Computed values

Crystal & Symmetry & Functional & Result \\
\hline
CuGaAsCl & I2$_1$2$_1$2$_1$, #24 & DFT (PBE) & cell volume (16 atoms) 371.1 Å³ \\
BaZnOS (barium zinc oxysulfide) & Cmcm, #63 & r2SCAN meta-GGA & volume of the conventional unit cell 312.5 Å³; number of atoms in the cell 16 \\